Computed values

- MnSc2S2Se2 in P1: HSE06 (remark: another spin order may be lower) net moment per formula unit 5.00 μB